First-principles data

When BiCuSnS4 (Imma, #74) is calculated with HSE06 + spin-orbit coupling, the undoped electrical conductivity over relaxation time along the c axis at 300 K is 0.0075 ×10¹⁸ per Ω m s, the undoped electrical conductivity over relaxation time along the c axis at 600 K is 0.35 ×10¹⁸ per Ω m s and the undoped electrical conductivity over relaxation time along the c axis at 900 K is 1.6 ×10¹⁸ per Ω m s.
We ran r2SCAN + spin-orbit coupling on CdIn4P4Se (R3m) (remark: The undoped crystal's own electrons and holes change the coefficient by 10 μV/K or more up to 10¹⁸ per cm³ at 900 K, and the second set's often at heavier doping and lower temperature too. Those values hang on the gap, and on giving electrons and holes the same relaxation time. r2SCAN usually makes a gap too narrow. HSE06 gives these bands a gap of 1.24 eV) and found that its intrinsic a-axis conductivity per unit relaxation time (σa/τ) at T = 600 K is 0.00067 ×10¹⁸ per Ω m s, its intrinsic a-axis conductivity per unit relaxation time (σa/τ) at T = 900 K is 0.021 ×10¹⁸ per Ω m s, its undoped electrical conductivity over relaxation time along the c axis at 600 K is 0.00057 ×10¹⁸ per Ω m s and its undoped electrical conductivity over relaxation time along the c axis at 900 K is 0.018 ×10¹⁸ per Ω m s.
When Sn2O3 (C2/m, #12) is calculated with r2SCAN + spin-orbit coupling, the relaxation-time-normalized electrical conductivity of the undoped crystal along its most conductive axis at 900 K is 0.0012 ×10¹⁸ per Ω m s, the intrinsic conductivity per relaxation time σ/τ at 900 K along the second most conductive axis is 0.00087 ×10¹⁸ per Ω m s and the undoped σ/τ along the least conducting axis at 900 K is 0.00077 ×10¹⁸ per Ω m s.
We ran r2SCAN + spin-orbit coupling on hexagonal HfB2 (remark: The undoped crystal's own electrons and holes change the coefficient by 10 μV/K or more up to 10²¹ per cm³ at 300 K, up to 10²¹ at 600 K and up to 10²¹ at 900 K, and the second set's often at heavier doping and lower temperature too. Those values, of which some even have their sign reversed, hang on the overlap, and on giving electrons and holes the same relaxation time. r2SCAN can close a real gap. HSE06 gives these bands no gap) and found that its intrinsic a-axis conductivity per unit relaxation time (σa/τ) at T = 300 K is 450 ×10¹⁸ per Ω m s, its intrinsic a-axis conductivity per unit relaxation time (σa/τ) at T = 600 K is 450 ×10¹⁸ per Ω m s, its intrinsic a-axis conductivity per unit relaxation time (σa/τ) at T = 900 K is 440 ×10¹⁸ per Ω m s, its undoped electrical conductivity over relaxation time along the c axis at 300 K is 420 ×10¹⁸ per Ω m s, its undoped electrical conductivity over relaxation time along the c axis at 600 K is 410 ×10¹⁸ per Ω m s and its undoped electrical conductivity over relaxation time along the c axis at 900 K is 410 ×10¹⁸ per Ω m s.